First-principles data

1. 6H-Ba3Cr2MoO9: r2SCAN+U shifted to the HSE06 gap refractive index at 589 nm (across c) 2.57, refractive index at 589 nm (along c) 2.66
2. AgCuZrTe3 [C2/m, monoclinic]: HSE06 hybrid DFT theoretical band gap 0.69 eV